Simulation summary

* AmRbO2 (P6_3/mmc): r2SCAN Rb-site V_zz -10.4 ×10²¹ V/m², Rb quadrupolar asymmetry parameter η_Q 0.00, modulus of the rubidium nuclear quadrupole coupling e²Qq/h 33.5 MHz, highest nuclear quadrupole resonance frequency of rubidium 16.7 MHz, O-site V_zz 1.22 ×10²¹ V/m², O quadrupolar asymmetry parameter η_Q 0.00
* RaH2Br4 (Fdd2): r²SCAN+rVV10 Ra-site V_zz -15.8 ×10²¹ V/m², Ra quadrupolar asymmetry parameter η_Q 0.14, H-site V_zz 0.88 ×10²¹ V/m², H quadrupolar asymmetry parameter η_Q 0.04, modulus of the hydrogen nuclear quadrupole coupling e²Qq/h 0.061 MHz, highest nuclear quadrupole resonance frequency of hydrogen 0.046 MHz
* CaMg5(CO3)(PO4)3(OH) (P-1): r²SCAN+rVV10 Ca-site V_zz -3.04 ×10²¹ V/m², Ca quadrupolar asymmetry parameter η_Q 0.75, modulus of the calcium nuclear quadrupole coupling e²Qq/h 3.00 MHz, highest nuclear quadrupole resonance frequency of calcium 0.604 MHz, H-site V_zz 4.06 ×10²¹ V/m², H quadrupolar asymmetry parameter η_Q 0.03
* Cr2ScYSi2C (Cm): r2SCAN Y-site V_zz 0.92 ×10²¹ V/m², Y quadrupolar asymmetry parameter η_Q 0.66, Sc-site V_zz -0.85 ×10²¹ V/m², Sc quadrupolar asymmetry parameter η_Q 0.90, modulus of the scandium nuclear quadrupole coupling e²Qq/h 4.51 MHz, highest nuclear quadrupole resonance frequency of scandium 0.883 MHz
* BaSr2Cu2 (P4/mbm): r2SCAN Ba-site V_zz 5.23 ×10²¹ V/m², Ba quadrupolar asymmetry parameter η_Q 0.00, modulus of the barium nuclear quadrupole coupling e²Qq/h 29.8 MHz, highest nuclear quadrupole resonance frequency of barium 14.9 MHz, Sr-site V_zz 4.55 ×10²¹ V/m², Sr quadrupolar asymmetry parameter η_Q 0.08
* RbAg2PSe4 (I-42m): r²SCAN+rVV10 P-site V_zz 0.56 ×10²¹ V/m², P quadrupolar asymmetry parameter η_Q 0.00, Se-site V_zz 45.0 ×10²¹ V/m², Se quadrupolar asymmetry parameter η_Q 0.53
* SnCu2Zr2SiAs2 (P-4m2): r2SCAN Zr-site V_zz 0.86 ×10²¹ V/m², Zr quadrupolar asymmetry parameter η_Q 0.77, modulus of the zirconium nuclear quadrupole coupling e²Qq/h 3.64 MHz, highest nuclear quadrupole resonance frequency of zirconium 1.00 MHz, Sn-site V_zz -19.6 ×10²¹ V/m², Sn quadrupolar asymmetry parameter η_Q 0.00
* CsSbBr6 (C2/m): r²SCAN+rVV10 Cs-site V_zz 5.91 ×10²¹ V/m², Cs quadrupolar asymmetry parameter η_Q 0.42, modulus of the cesium nuclear quadrupole coupling e²Qq/h 0.490 MHz, highest nuclear quadrupole resonance frequency of cesium 0.103 MHz, Sb-site V_zz 2.68 ×10²¹ V/m², Sb quadrupolar asymmetry parameter η_Q 0.10
* CuCe2CsS4 (Cmcm): r²SCAN+rVV10 Cs-site V_zz -5.03 ×10²¹ V/m², Cs quadrupolar asymmetry parameter η_Q 0.72, modulus of the cesium nuclear quadrupole coupling e²Qq/h 0.417 MHz, highest nuclear quadrupole resonance frequency of cesium 0.084 MHz, Cu-site V_zz -2.29 ×10²¹ V/m², Cu quadrupolar asymmetry parameter η_Q 0.19
* YCaON (P4/mmm): r2SCAN O-site V_zz 0.87 ×10²¹ V/m², O quadrupolar asymmetry parameter η_Q 0.00, modulus of the oxygen nuclear quadrupole coupling e²Qq/h 0.541 MHz, highest nuclear quadrupole resonance frequency of oxygen 0.162 MHz, N-site V_zz 0.57 ×10²¹ V/m², N quadrupolar asymmetry parameter η_Q 0.00
* ZnPd3Sb8 (R-3): r2SCAN Pd-site V_zz -1.91 ×10²¹ V/m², Pd quadrupolar asymmetry parameter η_Q 0.17, modulus of the palladium nuclear quadrupole coupling e²Qq/h 30.5 MHz, highest nuclear quadrupole resonance frequency of palladium 9.10 MHz
* Rb2PdS2 (Immm): r²SCAN+rVV10 Rb-site V_zz 4.73 ×10²¹ V/m², Rb quadrupolar asymmetry parameter η_Q 0.46, modulus of the rubidium nuclear quadrupole coupling e²Qq/h 15.3 MHz, highest nuclear quadrupole resonance frequency of rubidium 7.89 MHz, S-site V_zz -9.76 ×10²¹ V/m², S quadrupolar asymmetry parameter η_Q 0.35
* TaSbF10 (P-1): r²SCAN+rVV10 Ta-site V_zz -33.5 ×10²¹ V/m², Ta quadrupolar asymmetry parameter η_Q 0.41, modulus of the tantalum nuclear quadrupole coupling e²Qq/h 2565 MHz, highest nuclear quadrupole resonance frequency of tantalum 540 MHz, Sb-site V_zz -10.6 ×10²¹ V/m², Sb quadrupolar asymmetry parameter η_Q 0.75
* Ti2Nb2Ni2C (I-4m2): r2SCAN C-site V_zz -0.25 ×10²¹ V/m², C quadrupolar asymmetry parameter η_Q 0.58
* AgSr2GeSi2 (Fmmm): r2SCAN Si-site V_zz 1.84 ×10²¹ V/m², Si quadrupolar asymmetry parameter η_Q 0.41
* KTaP4O13 (P2_12_12_1): r2SCAN K-site V_zz -1.51 ×10²¹ V/m², K quadrupolar asymmetry parameter η_Q 0.31, modulus of the potassium nuclear quadrupole coupling e²Qq/h 2.21 MHz, highest nuclear quadrupole resonance frequency of potassium 1.12 MHz, Ta-site V_zz -3.97 ×10²¹ V/m², Ta quadrupolar asymmetry parameter η_Q 0.31